Calculated properties

The (10-1) surface of InPSe2S2 (C2) (ending in half a plane of Se over S, from the bulk band edges) was studied in HSE06, where its CBM depth below vacuum equals 3.96 eV.
Within HSE06, the (010) facet of CaMoO4 (C2/m) (terminated by 2 O (out of 6 O), with Ca, half a layer of Mo, 4 O (out of 6 O) and Ca2Mo2O4 beneath, from the bulk band edges) is found to have a CBM depth below vacuum of 2.37 eV.
Within r²SCAN, a neutral C-on-N antisite defect (C_N) in a sheet of NiCuC4N4 (20-atom supercell) is found to have a CBM depth below vacuum of 5.97 eV.
Within HSE06, the (100) facet of orthorhombic YInO3 (terminated by 2 O, with YO beneath, from the bulk band edges) is found to have a CBM depth below vacuum of 2.54 eV.
An ultrathin sheet of TlCl2Br (Cm) (2-layer slab) was studied in HSE06+D3 (remark: doubtful), where its CBM depth below vacuum equals 5.11 eV.
Within r²SCAN, the (101) facet of tetragonal Ruddlesden-Popper Sr3Hf2O7 (terminated by half a layer of Sr, with O, Sr and O beneath, from the bulk band edges) is found to have a CBM depth below vacuum of 0.08 eV.
The (10-11) facet of SrIr2O6 (P-31m) (terminated by 2 O, with Ir beneath, from the bulk band edges) was studied in r²SCAN, where its CBM depth below vacuum equals 5.05 eV.
Within HSE06, the (110) facet of zinc-blende MgS (MgS-terminated, with MgS beneath, from the bulk band edges) is found to have a CBM depth below vacuum of 2.69 eV.
The (112) surface of Sr3AlHO4 (I4/mcm) (ending in half a plane of Sr4O2 over 2 O, from the bulk band edges) was studied in HSE06, where its CBM depth below vacuum equals -2.37 eV.
The (110) facet of Sr2CuGe2O7 (P-42_1m) (GeO-terminated, with 2 O beneath, from the bulk band edges) was studied in r²SCAN, where its CBM depth below vacuum equals 4.52 eV.
The (111) facet of popovite (Cu5O2(AsO4)2) (O-terminated, with O beneath, from the bulk band edges) was studied in r²SCAN, where its CBM depth below vacuum equals 6.63 eV.
The (001) surface of Zn5TeSe4 (I-4m2) (ending in half a plane of Zn over Se, Zn, Se, Zn and Te, from the bulk band edges) was studied in HSE06, where its CBM depth below vacuum equals 3.58 eV.
The (100) facet of ZrSnS3 (Pnma) (Sn-terminated, with S (out of ZrS), S, Zr (out of ZrS) and S beneath, from the bulk band edges) was studied in r2SCAN+rVV10, where its CBM depth below vacuum equals 3.89 eV.
The (11-20) facet of ordered Cd0.6Hg0.4Se0.2Te0.8 (R3m) (t_film = 9.1 Å) was studied in PBEsol+D3(BJ), where its CBM depth below vacuum equals 4.05 eV.
The (101) facet of InSb (P4_2/mnm) (t_film = 12.0 Å) was studied in LDA, where its CBM depth below vacuum equals 4.27 eV. Measurements on InSb (F-43m) find a surface electron affinity of 4.59 eV (300 K).
Within HSE06, the (001) facet of monoclinic MnSb2S4 (C2/m) (S-terminated, with Sb beneath, from the bulk band edges) is found to have a CBM depth below vacuum of 3.45 eV.
The (021) surface of monoclinic As2Se3 (P21/c) (ending in 2 Se over As, from the bulk band edges) was studied in r2SCAN+rVV10, where its CBM depth below vacuum equals 4.41 eV.
Within r²SCAN, the (001) facet of monoclinic LaTaO4 (P2_1/c) (O-terminated, with La beneath, from the bulk band edges) is found to have a CBM depth below vacuum of 1.83 eV.
The (010) facet of BeZnS2 (Pmn2_1) (t_film = 14.5 Å) was studied in PBEsol, where its CBM depth below vacuum equals 3.31 eV.
The (010) surface of KHO (P21/c) (7.9 Å film) was studied in r2SCAN+rVV10, where its CBM depth below vacuum equals 0.74 eV.
An ultrathin sheet of ScBi2SbSe6 (Cm) (thickness 1 layer) was studied in LDA (remark: doubtful), where its CBM depth below vacuum equals 5.10 eV.
Within HSE06, the (001) facet of TlF (Pbcm) (TlF-terminated, with TlF beneath, from the bulk band edges) is found to have a CBM depth below vacuum of 2.64 eV.
Within r²SCAN, the (10-14) facet of ZrNb3(PO4)6 (R3) (ZrNbO4-terminated, with O beneath, from the bulk band edges) is found to have a CBM depth below vacuum of 4.47 eV.
The (001) surface of GdAl22O34 (P-1) (ending in 2 Al over 8 O, from the bulk band edges) was studied in HSE06, where its CBM depth below vacuum equals 1.79 eV.
The (010) facet of KCa(NH2)3 (P2_1/c) (H-terminated, with KNH3 beneath, from the bulk band edges) was studied in r²SCAN, where its CBM depth below vacuum equals 0.99 eV.
The (001) facet of Ba3SnP3 (P2_1/c) (Ba-terminated, with Ba and Sn beneath, from the bulk band edges) was studied in HSE06, where its CBM depth below vacuum equals 1.46 eV.
The (001) facet of ordered BeSn0.5Ge0.5P2 (I-4) (terminated by half a layer of BeSn, with 2 P beneath, from the bulk band edges) was studied in r²SCAN, where its CBM depth below vacuum equals 3.44 eV.
Within HSE06, the (11-20) facet of ScGaO3 (P6_3cm) (Ga3O5-terminated, with O beneath, from the bulk band edges) is found to have a CBM depth below vacuum of 2.45 eV.
The (10-10) facet of layered LiNbO2 (terminated by Nb (out of NbO2), with 2 O (out of NbO2) and 2 Li beneath, from the bulk band edges) was studied in HSE06, where its CBM depth below vacuum equals 1.35 eV.
Within HSE06, the (11-20) surface of La3AgGeS7 (P63) (ending in La over S, from the bulk band edges) is found to have a CBM depth below vacuum of 1.97 eV.
Within TASK, the (100) surface of MgCdZnS3 (Imm2) (7.9 Å film) is found to have a CBM depth below vacuum of 2.60 eV.
Within r²SCAN, the (101) facet of Zn2OSe (I-42d) (terminated by half a layer of Zn, with Se beneath, from the bulk band edges) is found to have a CBM depth below vacuum of 4.86 eV.